Computed values

* La2Zn3InAl4 (P-4m2): DFT (r2SCAN) E_above_hull 24 meV atom⁻¹, cohesion energy 3.38 eV/atom, total density of states (TDOS) at EF 0.24 per eV per atom, unrenormalised electronic heat capacity coefficient 5.6 mJ/(mol K²), density 5.57 g/cm³
* PdPtZr₂ (#38): DFT (r2SCAN) E_above_hull 0.0 meV atom⁻¹, cohesion energy 6.24 eV/atom, total density of states (TDOS) at EF 0.41 per eV per atom, unrenormalised electronic heat capacity coefficient 3.88 mJ/(mol K²), density 10.53 g/cm³, spin-orbit-corrected formation energy per atom -0.948 eV/atom
* AsCeS (#62): DFT (r2SCAN) E_above_hull 0.0 meV atom⁻¹, cohesion energy 5.09 eV/atom, total density of states (TDOS) at EF 0.21 per eV per atom, unrenormalised electronic heat capacity coefficient 1.47 mJ/(mol K²), density 5.94 g/cm³
* MnPd12Au5 (C2/m): DFT (r2SCAN) E_above_hull 7 meV atom⁻¹, cohesion energy 4.01 eV/atom, total density of states (TDOS) at EF 0.93 per eV per atom, unrenormalised electronic heat capacity coefficient 39.2 mJ/(mol K²), density 13.68 g/cm³, spin-orbit-corrected formation energy per atom -0.150 eV/atom
* CuRhYZr (#216): DFT (r2SCAN) E_above_hull 106 meV atom⁻¹, cohesion energy 5.24 eV/atom, total density of states (TDOS) at EF 0.73 per eV per atom, unrenormalised electronic heat capacity coefficient 6.84 mJ/(mol K²), density 7.63 g/cm³
* Hf₄LaSe₈ (#166): r²SCAN+rVV10 E_above_hull 27 meV atom⁻¹, cohesion energy 5.69 eV/atom, total density of states (TDOS) at EF 0.31 per eV per atom, unrenormalised electronic heat capacity coefficient 9.4 mJ/(mol K²), density 7.27 g/cm³, spin-orbit-corrected formation energy per atom -1.638 eV/atom
* AgSrZn (#62): DFT (r2SCAN) E_above_hull 14 meV atom⁻¹, cohesion energy 2.31 eV/atom, total density of states (TDOS) at EF 0.56 per eV per atom, unrenormalised electronic heat capacity coefficient 3.99 mJ/(mol K²), density 5.90 g/cm³
* B₄Co₄Gd (#137): DFT (r2SCAN) E_above_hull 22 meV atom⁻¹, cohesion energy 5.69 eV/atom, total density of states (TDOS) at EF 0.29 per eV per atom, unrenormalised electronic heat capacity coefficient 6.12 mJ/(mol K²), density 8.29 g/cm³
* AgMg₄Pd₅ (#123): DFT (r2SCAN) E_above_hull 13 meV atom⁻¹, cohesion energy 3.63 eV/atom, total density of states (TDOS) at EF 0.29 per eV per atom, unrenormalised electronic heat capacity coefficient 6.9 mJ/(mol K²), density 7.78 g/cm³
* Dy3Co2Ge4 (C2/m): DFT (r2SCAN) E_above_hull 12 meV atom⁻¹, total density of states (TDOS) at EF 0.46 per eV per atom, unrenormalised electronic heat capacity coefficient 9.81 mJ/(mol K²), density 8.87 g/cm³, net magnetic moment excluding 4f moments 0.00 μB per formula unit
* Sr2GaTcO6 (Fm-3m): DFT (r2SCAN) E_above_hull 10 meV atom⁻¹, cohesion energy 5.42 eV/atom, total density of states (TDOS) at EF 0.30 per eV per atom, unrenormalised electronic heat capacity coefficient 7.1 mJ/(mol K²), density 6.10 g/cm³
* BaF₄ORh (#57): DFT (r2SCAN) E_above_hull 0.0 meV atom⁻¹, cohesion energy 4.66 eV/atom, total density of states (TDOS) at EF 0.11 per eV per atom, unrenormalised electronic heat capacity coefficient 1.82 mJ/(mol K²), density 5.59 g/cm³